Calculated properties

## In4Al2N5As (P3m1)
vdW-DF3-opt2 results
density of states within about 0.4 eV of the Fermi energy: 0.198 states/eV per atom